Simulation summary

Crystal  Symmetry  System  Method  ⟨dNN⟩ [Å]  Film thickness (nucleus to nucleus) [Å]  Smallest interatomic separation [Å]
(112̄0)-oriented CoPdCuSn surface  P3m1, #156  7.8 Å thick film  r2SCAN  2.489  6.589  2.430